Computed values

silver metaantimonate (AgSbO<sub>3</sub>) in #12 | AFQMC on cohesion (with the RPA's size correction) | cohesive energy from auxiliary-field quantum Monte Carlo: 3.90 eV per atom | correlation share of E<sub>coh</sub>: 56 %
MgLi<sub>2</sub>GeTe<sub>4</sub> in #82 | AFQMC on cohesion (with the RPA's size correction) | cohesive energy from auxiliary-field quantum Monte Carlo: 3.046 eV per atom | correlation share of E<sub>coh</sub>: 40 %
lithium aluminium oxide (LiAlO<sub>2</sub>) in #122 | AFQMC on cohesion (with the RPA's size correction) | cohesive energy from auxiliary-field quantum Monte Carlo: 5.68 eV per atom | correlation share of E<sub>coh</sub>: 29 %
SrGe<sub>6</sub>N<sub>8</sub> in #44 | AFQMC on cohesion (with the RPA's size correction) | cohesive energy from auxiliary-field quantum Monte Carlo: 4.64 eV per atom | correlation share of E<sub>coh</sub>: 49.2 %